| Compound | Space group | Method | Unit cell volume (hexagonal axes) [Å³] | Number of atoms in the cell | Volume per atom [Å³] |
|---|---|---|---|---|---|
| Mn₂Pd₄AlSn | R3̄m | DFT (r2SCAN) | 370.6 | 24 | 15.44 |